Computed values

Crystal; Symmetry; System; Theory; Remark; Result; measured
Li3HoSb2; P-3m1, no. 164; Fe at the Li position, defect at 2d (1/3, 2/3, 0.15), optimal synthesis conditions for its formation; r2SCAN with HSE06 band edges; further charges may be stable; formation energy with Fermi level in mid gap 0.96 eV; -
CaPb3S4; Pm-3m, no. 221; -; DFT-r2SCAN; -; computed least direct gap 0.67 eV; -
PdSe2O5; C2/c, no. 15; temperature: 600 K; r2SCAN+rVV10; -; "cubic forces at classical thermal displacements percent of harmonic 21; four phonon percent of heat carrying phonons scattering 14; tunnelling percent of conductivity 15"; -
Ti5TaIr2; P-4m2, no. 115; -; DFT-r2SCAN; -; "mean Bader charge (Ti) 1.05 e; mean Bader charge (Ta) 0.32 e; mean Bader charge (Ir) -2.79 e"; -
D03 Fe3Al; -; [110] axis strained uniaxially by -0.75%; DFT-HSE06; -; "density of states within about 0.2 eV of the Fermi level 0.471 states/eV per atom; spin polarisation near the Fermi level -49.43 %; largest spin moment on one atom 2.877 μB"; unstrained Fe3Al (D03, Fm-3m): ordered moment 2.14 μB (for Fe, the other Fe site, not Fe1)
BaCuFeF7; Cc, no. 9; -; r2SCAN+U; -; formation energy -2.91 eV/atom; -
TaMoSe2S2; P-6m2, no. 187; -; r2SCAN+rVV10; -; "interband ε2 (0.5 eV) 0.88; interband ε2 (0.75 eV) 2.1; interband ε2 (1 eV) 1.1; interband ε2 (1.25 eV) 1.5; interband ε2 (1.5 eV) 1.9; interband ε2 (2 eV) 4.1"; -
ScPdAu6; C2/m, no. 12; -; DFT-r2SCAN; -; "electrons per atom (filled shells, Sc 3d) 1.8; band centre from the Fermi level (filled shells, Sc 3d) -3.11 eV; electrons per atom (filled shells, Pd 4d) 9.5; band centre from the Fermi level (filled shells, Pd 4d) -2.12 eV; electrons per atom (filled shells, Au 5d) 9.7; band centre from the Fermi level (filled shells, Au 5d) -4.57 eV"; -
SrPt3In2; P6/mmm; -; DFT-r2SCAN; -; "unscreened plasma energy of free electrons 5.47 eV; least unscreened plasma energy over polarisations 3.26 eV; lowest plasmon 7.34 eV; plasmonic quality −ε1/ε2 at 633 nm 0.69; sunlight absorbed by an opaque piece 34 %; daylight through a 10 nm film 35 %"; -
ScRh6As4; P-6m2; -; DFT-r2SCAN; -; states at the Fermi level 0.50 per eV per atom; -
Ba4TiO6; R-3c, no. 167; -; G0W0@r2SCAN (with r2SCAN's spin-orbit coupling added); -; "computed least direct gap by G0W0 with spin-orbit coupling 4.44 eV; computed excess of the least direct gap over the band gap by G0W0 with spin-orbit coupling 0.00 eV"; -
VRh5(010); Cmmm, no. 65; 22.5-Å-thick slab; r2SCAN+SOC; -; work function 4.69 eV; -
Ru2OsP12; P1; -; MGGAC; -; electron effective mass 0.53 m_e; -
Ta3Nb2Mo2P7; P3m1; Zr substituting for Nb (site 2 of 2), 1 in 6; r2SCAN+SOC; doubtful: it includes the strain energy of another functional's geometry; substitution energy -0.29 eV; -
La2Ti4O11; C2/c, no. 15; temperature: 300 K; DFT-r2SCAN; -; "frequency below which heat is carried in 100 nm grains (50%) 63 cm-1; frequency below which heat is carried in 100 nm grains (90%) 272 cm-1"; -
2H-WS2; P63/mmc, no. 194; C at the S position neighboring O at the S position; DFT-r2SCAN; C_S–O_S(-1) has its parts in two layers; binding energy (positive if they attract) (C_S(-1) + O_S(0) → C_S–O_S(-1)) -0.02 eV; -
sanguite (KCuCl3); -; temperature: 300 K; r2SCAN+rVV10; -; "lattice thermal conductivity within one 100 nm grain (a) 0.54 W/(m K); lattice thermal conductivity within one 100 nm grain (b) 0.51 W/(m K); lattice thermal conductivity within one 100 nm grain (c) 0.70 W/(m K)"; -
K2Np2HfSe6; C2/m; -; r2SCAN+rVV10; -; "site moments (Np) 3.69 μB; site moments (Hf) 0.06 μB"; -
Na8SeO3; Pm-3m, no. 221; -; DFT-PBEsol; -; computed band gap 1.56 eV; -
ScMo2O7F; P2/c; at 300 K; DFT-r2SCAN; -; "lattice thermal conductivity within one 100 nm grain (a) 4.7 W/(m K); lattice thermal conductivity within one 100 nm grain (b) 3.1 W/(m K); lattice thermal conductivity within one 100 nm grain (c) 4.2 W/(m K)"; -
Sr3Pd2Au2Si4; Immm; -; DFT-r2SCAN; -; "nearest neighbours (Si–Si) 2.36 Å; nearest neighbours (Pd–Si) 2.47 Å; nearest neighbours (Au–Si) 2.52 Å; nearest neighbours (Sr–Pd) 3.28 Å; nearest neighbours (Sr–Au) 3.30 Å"; -
Ca2Ag4In3; P-3m1, no. 164; -; DFT-r2SCAN; -; "mean Bader basin volume (Ca) 13.6 Å³; mean Bader basin volume (Ag) 24.0 Å³; mean Bader basin volume (In) 25.1 Å³"; -
cubic CdTe; -; As at the Te position neighboring the Cd vacancy; DFT-r2SCAN; As_Te–v_Cd can rearrange into a lower defect; binding energy (positive if they attract) (As_Te(-1) + v_Cd(-1) → As_Te–v_Cd(-2)) -0.02 eV; -
theta-Al2O3; C2/m; vacancy of Al next to interstitial H; DFT-HSE06; -; "transition level above valence band (+1/0) 0.32 eV; transition level below conduction band (+1/0) 6.25 eV; transition level above valence band (0/-1) 1.04 eV; transition level below conduction band (0/-1) 5.53 eV; transition level above valence band (-1/-2) 1.91 eV; transition level below conduction band (-1/-2) 4.66 eV"; -